DFT results

Ba2In2Sn5 (No. 123), Sn-119 Moessbauer spectrometry
functional: r2SCAN
average isomer shift relative to CaSnO3 or SnO2: 2.59 mm/s